Task: estimate the r2SCAN+SOC result for ScMgNi10 (Pmmm, no. 47).
Answer: magnetic anisotropy constant K 0.50 MJ/m³, MAE 0.047 meV per magnetic atom, magnetocrystalline anisotropy field μ₀H_A 3.7 T, magnetic hardness parameter 2.32, theoretical maximum energy product 23 kJ/m³ and net spin magnetization 0.34 T